Simulation summary

| crystal | space group | method | refractive index at 589 nm (perpendicular to the bc plane) | refractive index at 589 nm (along b) | refractive index at 589 nm (along c) |
|---|---|---|---|---|---|
| FeMgO5P | No. 9 | r2SCAN+U shifted to the HSE06 gap | 1.77 | 1.81 | 2.02 |